Calculated properties

Within r2SCAN meta-GGA, InCu2Nd in Fm-3m is found to have an interband ε2 (3 eV) of 13 and an interband ε2 (5 eV) of 9.8. Within r2SCAN meta-GGA, Ga4V2Sc in I4/mmm is found to have a vibrational free energy (50 K) of 35 meV/atom, a vibrational free energy (100 K) of 32 meV/atom, a vibrational free energy (200 K) of 16 meV/atom, a vibrational free energy (298 K) of -10 meV/atom, a vibrational free energy (600 K) of -133 meV/atom and a vibrational free energy (1000 K) of -356 meV/atom. Within r2SCAN meta-GGA, Pu3ScRb2O12 in C2 is found to have a mean electron mass of 7.60 m_e. amorphous Hf0.6Ti0.4O2 on monolayer MoSe2 was studied in r2SCAN meta-GGA (remark: a learned potential made the glass; this method failed its lab check), where its insulator density equals 6.734 g/cm³ and its insulator's optical permittivity equals 4.366. Within HSE06 hybrid DFT, WAl6O12 in R-3 is found to have a theoretical band gap of 4.61 eV. TiNi4Ga in C2/m was studied in r2SCAN meta-GGA, where its nearest neighbours (Ni–Ga) equals 2.50 Å, its nearest neighbours (Ni–Ni) equals 2.50 Å and its nearest neighbours (Ti–Ni) equals 2.50 Å. PtCu3Zn4 in Pmma was studied in r2SCAN meta-GGA, where its resistivity times mean free path along worst axis equals 10.3 ×10⁻¹⁶ Ω m². Rh4La3SrO12 in Pm was studied in HSE06 hybrid DFT, where its theoretical gap of one spin equals 1.81 eV.